Li₄SeS (P4/mmm) was studied in PBE, where its energy of mixing from Li2S and Li2Se in the Fm-3m structure equals 6.543 meV/atom.